Computed values

crystal; symmetry; functional; free-carrier plasma frequency [eV]; RMS Fermi velocity [×10⁵ m/s]; ρ·λ [×10⁻¹⁶ Ω m²]; smallest principal plasma frequency [eV]; ωp,max [eV]; ρλ along the most favorable axis [×10⁻¹⁶ Ω m²]
Zr4NiP; #124; r2SCAN; 2.66; 2.44; 18.7; 2.55; 2.88; 16.3
FeAuTe4; #12; r2SCAN+rVV10; 4.90; 7.17; 16.1; 3.15; 5.87; 11.9
Mg12In3Bi; #123; r2SCAN; 6.50; 9.73; 11.9; 5.62; 6.90; 10.7
Co2Ni13; P-1; r2SCAN; 6.08; 3.83; 7.63; 6.01; 6.18; 7.13
TiMo3; #11; r2SCAN; 5.35; 5.53; 10.1; 4.85; 5.73; 8.67
ScZrIn2; Pmmm; r2SCAN; 3.37; 4.44; 21.1; 2.36; 4.07; 14.7
MnPt3Te8; #166; r2SCAN+rVV10; 2.54; 5.06; 39.9; 2.45; 2.59; 39.7
HfNb2Zn6; R-3m; r2SCAN; 2.84; 3.76; 24.3; 2.23; 3.78; 14.9
Mn2Pt9Bi; P4/mmm; r2SCAN; 3.69; 3.61; 14.7; 3.08; 3.96; 13.1
Ni4Ir3; #139; r2SCAN; 5.24; 3.46; 6.87; 3.25; 5.99; 5.11
Y4SiSbSe2; #10; r2SCAN+rVV10; 3.70; 7.60; 27.4; 3.62; 3.81; 26.1
Y5NiIr4; #123; r2SCAN; 4.61; 6.07; 15.8; 4.07; 5.53; 12.4
La6PtSe2S3; #12; r2SCAN+rVV10; 2.26; 3.36; 35.3; 1.50; 2.67; 27.8
LaPd6Au6; Immm; r2SCAN; 4.22; 5.31; 15.8; 4.04; 4.45; 13.9
Sr2YCu4O8; #65; r2SCAN; 2.39; 4.03; 36.9; 0.71; 3.90; 14.3
MgAg3Ga2; Cmmm; r2SCAN; 7.55; 11.4; 10.2; 7.24; 7.82; 9.63
Sc4PtCu2Ag; R-3m; r2SCAN; 4.31; 4.58; 12.8; 4.21; 4.36; 12.5